Simulation summary

Task: estimate the PBEsol, harmonic result for MgFeSiO4 [Imma] (element: Si).
Answer: edge ratio ν_high/ν_low of the lowest-frequency vibrational band gap calculated with PBEsol (1 if no gap opens) 1.35, PBEsol zero-point energy 78.0 meV/atom, vibrational entropy at 298 K (PBEsol) 106.4 J/(mol K), PBEsol harmonic phonon heat capacity C_V at 298 K 123.9 J/(mol K), phonon band centre of the Si sublattice (DFT-PBEsol) 539 cm⁻¹ and Si RMS thermal displacement per Cartesian direction at 298 K from PBEsol 0.058 Å

Task: estimate the PBEsol, harmonic result for Ba2Be3O5 [P321].
Answer: edge ratio ν_high/ν_low of the lowest-frequency vibrational band gap calculated with PBEsol (1 if no gap opens) 1.1, PBEsol zero-point energy 81.4 meV/atom, vibrational entropy at 298 K (PBEsol) 177 J/(mol K) and PBEsol harmonic phonon heat capacity C_V at 298 K 171 J/(mol K)

Q: What does PBEsol, harmonic give for K4TeSe2 [R-3m] (element: K)?
A: The edge ratio ν_high/ν_low of the lowest-frequency vibrational band gap calculated with PBEsol (1 if no gap opens) is 1, the PBEsol zero-point energy is 18.4 meV/atom, the vibrational entropy at 298 K (PBEsol) is 319.2 J/(mol K), the PBEsol harmonic phonon heat capacity C_V at 298 K is 170.8 J/(mol K), the phonon band centre of the K sublattice (DFT-PBEsol) is 107 cm⁻¹ and the K RMS thermal displacement per Cartesian direction at 298 K from PBEsol is 0.166 Å.

Task: estimate the PBEsol, harmonic result for Hf2MoGe2 [P4/mbm] (element: Ge).
Answer: edge ratio ν_high/ν_low of the lowest-frequency vibrational band gap calculated with PBEsol (1 if no gap opens) 1.03, PBEsol zero-point energy 32.1 meV/atom, vibrational entropy at 298 K (PBEsol) 163.5 J/(mol K), phonon band centre of the Ge sublattice (DFT-PBEsol) 218 cm⁻¹, PBEsol average force constant of germanium 217 N/m and Ge RMS thermal displacement per Cartesian direction at 0 K from PBEsol 0.0349 Å

Q: What does PBEsol, harmonic give for actinium phosphide (AcP) [Fm-3m]?
A: The edge ratio ν_high/ν_low of the lowest-frequency vibrational band gap calculated with PBEsol (1 if no gap opens) is 1.09, the PBEsol zero-point energy is 26.7 meV/atom and the vibrational entropy at 298 K (PBEsol) is 75.8 J/(mol K).

Q: What does PBEsol, harmonic give for RaCd2As2 [I4/mmm]?
A: The edge ratio ν_high/ν_low of the lowest-frequency vibrational band gap calculated with PBEsol (1 if no gap opens) is 1, the PBEsol zero-point energy is 18.2 meV/atom and the vibrational entropy at 298 K (PBEsol) is 236.0 J/(mol K).

Q: What does PBEsol, harmonic give for KLa2CuTeS3 [Cmcm] (element: K)?
A: The edge ratio ν_high/ν_low of the lowest-frequency vibrational band gap calculated with PBEsol (1 if no gap opens) is 1.08, the PBEsol zero-point energy is 26.6 meV/atom, the vibrational entropy at 298 K (PBEsol) is 312.8 J/(mol K), the phonon band centre of the K sublattice (DFT-PBEsol) is 75 cm⁻¹, the PBEsol average force constant of potassium is 13 N/m and the K RMS thermal displacement per Cartesian direction at 0 K from PBEsol is 0.0776 Å.

Q: What does PBEsol, harmonic give for lithium silicofluoride (Li2SiF6) [P4_2/m]?
A: The edge ratio ν_high/ν_low of the lowest-frequency vibrational band gap calculated with PBEsol (1 if no gap opens) is 1.13, the PBEsol zero-point energy is 67.7 meV/atom and the vibrational entropy at 298 K (PBEsol) is 181.8 J/(mol K).

Task: estimate the PBEsol, harmonic result for MgAu2Sn3 [Pn-3m].
Answer: edge ratio ν_high/ν_low of the lowest-frequency vibrational band gap calculated with PBEsol (1 if no gap opens) 1.2, PBEsol zero-point energy 20.8 meV/atom, vibrational entropy at 298 K (PBEsol) 262.2 J/(mol K) and PBEsol harmonic phonon heat capacity C_V at 298 K 145.2 J/(mol K)

Q: What does PBEsol, harmonic give for YTh3 [R-3m] (element: Y)?
A: The edge ratio ν_high/ν_low of the lowest-frequency vibrational band gap calculated with PBEsol (1 if no gap opens) is 1, the PBEsol zero-point energy is 15.4 meV/atom, the vibrational entropy at 298 K (PBEsol) is 199.2 J/(mol K), the PBEsol harmonic phonon heat capacity C_V at 298 K is 98.4 J/(mol K), the phonon band centre of the Y sublattice (DFT-PBEsol) is 106 cm⁻¹ and the Y RMS thermal displacement per Cartesian direction at 298 K from PBEsol is 0.101 Å.

Task: estimate the PBEsol, harmonic result for scandium sesquiselenide (Sc2Se3) [R-3].
Answer: edge ratio ν_high/ν_low of the lowest-frequency vibrational band gap calculated with PBEsol (1 if no gap opens) 1, PBEsol zero-point energy 30.0 meV/atom and vibrational entropy at 298 K (PBEsol) 171.5 J/(mol K)

Q: What does PBEsol, harmonic give for SmCo2C2 [I4/mmm]?
A: The edge ratio ν_high/ν_low of the lowest-frequency vibrational band gap calculated with PBEsol (1 if no gap opens) is 1.19, the PBEsol zero-point energy is 62.3 meV/atom and the vibrational entropy at 298 K (PBEsol) is 105.0 J/(mol K).

Q: What does PBEsol, harmonic give for ZrRh2Be [Fm-3m] (element: Be)?
A: The edge ratio ν_high/ν_low of the lowest-frequency vibrational band gap calculated with PBEsol (1 if no gap opens) is 1.23, the PBEsol zero-point energy is 38.2 meV/atom, the vibrational entropy at 298 K (PBEsol) is 114.4 J/(mol K), the phonon band centre of the Be sublattice (DFT-PBEsol) is 310 cm⁻¹, the PBEsol average force constant of beryllium is 52 N/m and the Be RMS thermal displacement per Cartesian direction at 0 K from PBEsol is 0.0789 Å.

Task: estimate the PBEsol, harmonic result for CsZn4P3 [P4/mmm] (element: Cs).
Answer: edge ratio ν_high/ν_low of the lowest-frequency vibrational band gap calculated with PBEsol (1 if no gap opens) 1, PBEsol zero-point energy 30.1 meV/atom, vibrational entropy at 298 K (PBEsol) 294.4 J/(mol K), phonon band centre of the Cs sublattice (DFT-PBEsol) 56 cm⁻¹, PBEsol average force constant of cesium 27 N/m and Cs RMS thermal displacement per Cartesian direction at 0 K from PBEsol 0.0488 Å

As measured, ZrC (Fm-3m) has a standard entropy of 33.32 J/(mol K) (298 K) and a heat capacity of 38 J/(mol K).
Q: What does PBEsol, harmonic give for rock-salt zirconium(IV) carbide (ZrC)?
A: The edge ratio ν_high/ν_low of the lowest-frequency vibrational band gap calculated with PBEsol (1 if no gap opens) is 1.34, the PBEsol zero-point energy is 70.3 meV/atom, the vibrational entropy at 298 K (PBEsol) is 33.0 J/(mol K) and the PBEsol harmonic phonon heat capacity C_V at 298 K is 37.4 J/(mol K).

Task: estimate the PBEsol, harmonic result for ThIr2BeB [I4mm] (element: Ir).
Answer: edge ratio ν_high/ν_low of the lowest-frequency vibrational band gap calculated with PBEsol (1 if no gap opens) 1.76, PBEsol zero-point energy 49.1 meV/atom, vibrational entropy at 298 K (PBEsol) 137.5 J/(mol K), phonon band centre of the Ir sublattice (DFT-PBEsol) 141 cm⁻¹, PBEsol average force constant of iridium 267 N/m and Ir RMS thermal displacement per Cartesian direction at 0 K from PBEsol 0.0267 Å

Task: estimate the PBEsol, harmonic result for LuNi4P2 [P4_2/mnm].
Answer: edge ratio ν_high/ν_low of the lowest-frequency vibrational band gap calculated with PBEsol (1 if no gap opens) 1.08, PBEsol zero-point energy 41.6 meV/atom, vibrational entropy at 298 K (PBEsol) 188.3 J/(mol K) and PBEsol harmonic phonon heat capacity C_V at 298 K 156.8 J/(mol K)

Task: estimate the PBEsol, harmonic result for BaAl2Te4 [I422] (element: Ba).
Answer: edge ratio ν_high/ν_low of the lowest-frequency vibrational band gap calculated with PBEsol (1 if no gap opens) 1.79, PBEsol zero-point energy 26.1 meV/atom, vibrational entropy at 298 K (PBEsol) 295.4 J/(mol K), PBEsol harmonic phonon heat capacity C_V at 298 K 165.2 J/(mol K), phonon band centre of the Ba sublattice (DFT-PBEsol) 74 cm⁻¹ and Ba RMS thermal displacement per Cartesian direction at 298 K from PBEsol 0.135 Å

Task: estimate the PBEsol, harmonic result for LiMoB4 [P6/mmm].
Answer: edge ratio ν_high/ν_low of the lowest-frequency vibrational band gap calculated with PBEsol (1 if no gap opens) 1, PBEsol zero-point energy 93.2 meV/atom, vibrational entropy at 298 K (PBEsol) 72.0 J/(mol K) and PBEsol harmonic phonon heat capacity C_V at 298 K 94.8 J/(mol K)

Task: estimate the PBEsol, harmonic result for Ca2NiFeO6 [R-3].
Answer: edge ratio ν_high/ν_low of the lowest-frequency vibrational band gap calculated with PBEsol (1 if no gap opens) 1.05, PBEsol zero-point energy 58.2 meV/atom and vibrational entropy at 298 K (PBEsol) 209 J/(mol K)

Q: What does PBEsol, harmonic give for ScCoH6 [C2/m]?
A: The edge ratio ν_high/ν_low of the lowest-frequency vibrational band gap calculated with PBEsol (1 if no gap opens) is 1.1, the PBEsol zero-point energy is 162.9 meV/atom, the vibrational entropy at 298 K (PBEsol) is 87.2 J/(mol K) and the PBEsol harmonic phonon heat capacity C_V at 298 K is 88.8 J/(mol K).

Q: What does PBEsol, harmonic give for NaCuSe [P4/nmm] (element: Cu)?
A: The edge ratio ν_high/ν_low of the lowest-frequency vibrational band gap calculated with PBEsol (1 if no gap opens) is 1, the PBEsol zero-point energy is 23.7 meV/atom, the vibrational entropy at 298 K (PBEsol) is 120.6 J/(mol K), the PBEsol harmonic phonon heat capacity C_V at 298 K is 72.3 J/(mol K), the phonon band centre of the Cu sublattice (DFT-PBEsol) is 91 cm⁻¹ and the Cu RMS thermal displacement per Cartesian direction at 298 K from PBEsol is 0.161 Å.

Q: What does PBEsol, harmonic give for Nb2Sn [Cmcm] (element: Sn)?
A: The edge ratio ν_high/ν_low of the lowest-frequency vibrational band gap calculated with PBEsol (1 if no gap opens) is 1, the PBEsol zero-point energy is 30.1 meV/atom, the vibrational entropy at 298 K (PBEsol) is 99.3 J/(mol K), the phonon band centre of the Sn sublattice (DFT-PBEsol) is 149 cm⁻¹, the PBEsol average force constant of tin is 171 N/m and the Sn RMS thermal displacement per Cartesian direction at 0 K from PBEsol is 0.033 Å.

As measured, Cd (P63/mmc) has a heat capacity of 25.9 J/(mol K) (at STP). As measured, Cd (gamma) has a standard entropy of 51.76 J/(mol K) (298 K).
Q: What does PBEsol, harmonic give for elemental cadmium (Cd) [P-3m1]?
A: The edge ratio ν_high/ν_low of the lowest-frequency vibrational band gap calculated with PBEsol (1 if no gap opens) is 1, the PBEsol zero-point energy is 14.4 meV/atom, the vibrational entropy at 298 K (PBEsol) is 52.8 J/(mol K) and the PBEsol harmonic phonon heat capacity C_V at 298 K is 24.6 J/(mol K).